DFT results

At the HSE06 hybrid DFT level, Be on Al's site next to Li on Al's site in wurtzite AlN [P63mc] shows a net spin moment (charge -1) of 2 μB, a net spin moment (charge -2) of 1 μB and a net spin moment (charge -3) of 0 μB. At the HSE06 hybrid DFT level, an Y–F defect pair (Y_Hf–F_O) in hafnon (HfSiO4) shows a net spin moment (charge +1) of 1 μB and a net spin moment (charge 0) of 0 μB. At the HSE06 hybrid DFT level, a Zn-for-In substitution (Zn_In) in ZB InP shows a net spin moment (charge -1) of 0 μB.